{"formula": "cubic Ba26LuO26N", "sg": "Fm-3m", "xc": "r²SCAN0", "cell volume V [Å³]": 4476, "number of atoms in the cell": 216}
{"formula": "Hf3AlN2", "sg": "Immm", "xc": "vdW-DF-cx", "unit-cell volume (Z = 2) [Å³]": 176.1, "volume per atom [Å³]": 14.68}
{"formula": "monoclinic SnPbGe10S2Se10", "sg": "Cm", "xc": "PET-OMAD-S (machine-learned potential)", "cell volume (48 atoms) [Å³]": 1084}
{"formula": "trigonal SrBi2O6", "sg": "P-31m", "xc": "DFT (PBEsol)", "unit cell volume [Å³]": 143.6, "number of atoms in the cell": 9}
{"formula": "CaZnO2", "sg": "Pnma", "xc": "PET-OMAD-S (machine-learned potential)", "cell volume V [Å³]": 187.8, "number of atoms in the cell": 16}
{"formula": "trigonal LaCrTeO6", "sg": "P312", "xc": "r²SCAN+U", "volume of the conventional unit cell (Z = 1) [Å³]": 120.8}
{"formula": "orthorhombic CaScVO4", "sg": "Pnma", "xc": "DFT (r2SCAN)", "unit cell volume [Å³]": 312.8, "number of formula units Z": 4}
{"formula": "rhombohedral Cs2AuBr", "sg": "R-3m", "xc": "vdW-DF2", "volume of the conventional unit cell (hexagonal axes) [Å³]": 618.5, "number of formula units Z": 3, "volume per atom [Å³]": 51.54}
{"formula": "hexagonal Ga2AlSb3", "sg": "P63mc", "xc": "PET-OMat-S (machine-learned potential)", "cell volume [Å³]": 361.3, "number of formula units Z": 2}
{"formula": "orthorhombic ZrTi3Si4", "sg": "Pmmm", "xc": "DFT (r2SCAN)", "conventional cell volume [Å³]": 122.3, "number of formula units Z": 1}
{"formula": "tetragonal CsZnInAs2", "sg": "P42/mmc", "xc": "HSE06+D3", "cell volume V [Å³]": 266.0, "number of formula units Z": 2}
{"formula": "HfMoGa", "sg": "Imma", "xc": "PET-MAD-S 1.6 (machine-learned potential)", "unit cell volume (12 atoms) [Å³]": 208.2}
{"formula": "monoclinic Li6Cd3Tl", "sg": "P21/m", "xc": "DFT (r2SCAN)", "volume of the conventional unit cell (20 atoms) [Å³]": 364.6}
{"formula": "Sc3BPb", "sg": "Pm-3m", "xc": "DFT (LDA)", "volume of the unit cell [Å³]": 95.61, "number of atoms in the cell": 5, "volume per atom [Å³]": 19.12}
{"formula": "PPbF7", "sg": "P-1", "xc": "r²SCAN+rVV10", "unit-cell volume (Z = 2) [Å³]": 217.4}
{"formula": "pyrite PtN2", "xc": "DFT (r2SCAN)", "unit-cell volume (12 atoms) [Å³]": 112.0}
{"formula": "Li2CaGeO4", "sg": "I-42m", "xc": "rigid-ion Morse (force field)", "unit-cell volume (16 atoms) [Å³]": 176.6}
{"formula": "tetragonal BeSe", "sg": "P42/mnm", "xc": "PBEsol0", "unit cell volume (Z = 4) [Å³]": 140.2}
{"formula": "GaBNP", "sg": "P-6m2", "xc": "PBE+D4", "conventional cell volume (Z = 1) [Å³]": 58.17, "volume per atom [Å³]": 14.54}
{"formula": "tetragonal Sc4Mn4Pb3Si", "sg": "I4mm", "xc": "DFT (r2SCAN)", "volume of the conventional unit cell [Å³]": 498.3, "number of formula units Z": 2}
{"formula": "monoclinic Sc5PS5", "sg": "C2/m", "xc": "DFT (r2SCAN)", "volume of the conventional unit cell (22 atoms) [Å³]": 425.5}
{"formula": "orthorhombic HfZr3O8", "sg": "Immm", "xc": "MACE-MPA-0 (machine-learned potential)", "cell volume V [Å³]": 316.4, "number of formula units Z": 2}
{"formula": "hexagonal Nb3InO9", "sg": "P6mm", "xc": "DFT (r2SCAN)", "cell volume V (Z = 1) [Å³]": 188.3}
{"formula": "monoclinic InGaAl2O6", "sg": "C2/c", "xc": "DFT (r2SCAN)", "unit cell volume [Å³]": 463.6, "number of atoms in the cell": 40, "volume per atom [Å³]": 11.59}